r²SCAN gives Ni4CuZn5 (space group P4/mmm) a cell volume V (10 atoms) of 117.5 Å³.
GGA-PBEsol predicts that MoCo5 (space group P-62m) has a cell volume V of 65.14 Å³, a number of atoms in the cell of 6 and a volume per atom of 10.86 Å³.
r2SCAN+rVV10 predicts that Na3PaTe4 (space group I-43m) has a cell volume V of 482.7 Å³ and a number of formula units Z of 2.
SevenNet-0+D3(BJ) (machine-learned potential) predicts that CaLa2ZrO6 (space group P21/c) has a cell volume V of 290.0 Å³ and a number of formula units Z of 2.
GGA-PBEsol predicts that beta-disilver telluride (space group P21/c) has a cell volume V (Z = 4) of 261.9 Å³.
TM gives SrCuCl4 (space group I4/mcm) (remark: not the ground state) a cell volume V of 586.4 Å³ and a number of atoms in the cell of 24.
r2SCANh predicts that Bi2NiO6 (space group P42/mnm) has a cell volume V of 223.0 Å³ and a number of atoms in the cell of 18.
PET-MAD-S 1.6 (machine-learned potential) gives orthorhombic tricopper germanide a cell volume V (8 atoms) of 98.40 Å³ and a volume per atom of 12.30 Å³.
r²SCAN gives ZrHf4Co (space group P4/mmm) a cell volume V (6 atoms) of 120.4 Å³ and a volume per atom of 20.06 Å³.
HSE predicts that KBa2Ta3O10 (space group Amm2) has a cell volume V of 458.6 Å³ and a number of formula units Z of 2.
r2SCAN+rVV10 gives Al4Sb3As (space group I-42m) a cell volume V of 439.0 Å³ and a number of formula units Z of 2.
SevenNet-l3i5+D3(BJ) (machine-learned potential) predicts that Ca4MgS5 (space group Immm) has a cell volume V of 427.7 Å³ and a number of atoms in the cell of 20.
r2SCAN+rVV10+SOC gives CCl3F3Ge (space group C2/m) a cell volume V (32 atoms) of 671.3 Å³.
GGA-PBEsol predicts that FeB (iron monoboride) (space group Pnma) has a cell volume V (Z = 4) of 61.74 Å³.
HSE12s gives RhPtO2 (space group R-3m) a cell volume V (hexagonal axes) of 139.4 Å³, a number of atoms in the cell of 12 and a volume per atom of 11.62 Å³.
PBE+D3(BJ) gives Mo2S3Te (space group P3m1) a cell volume V of 112.6 Å³ and a number of formula units Z of 1.